* RuCo2Ba3O9 (space group No. 8), at 600 K: r2SCAN+U frequency ω at which the normalized cumulative κ_L of 100 nm grains reaches 50% 65 cm^-1, frequency ω at which the normalized cumulative κ_L of 100 nm grains reaches 90% 265 cm^-1
* CrAs (space group No. 62): r2SCAN0 ΔE_f -0.47 eV per atom
* CuSeO4 (space group No. 11), (10-1) face, terminated by half a layer of Cu over O, from the bulk band edges: r2SCAN surface electron affinity χ 6.26 eV
* Co2PrB2 (space group No. 139): r2SCAN phonon energy at which the cumulative resistivity at 77 K reaches 50% of its total 14 meV